Simulation summary

Q: What does r2SCAN give for rock-salt strontium monoxide (space group Fm-3m)?
A: The rms displacement along one axis (O, 0 K) is 6.1 pm, the rms displacement along one axis (O, 300 K) is 8.7 pm, the rms displacement along one axis (Sr, 0 K) is 3.9 pm and the rms displacement along one axis (Sr, 300 K) is 7.7 pm.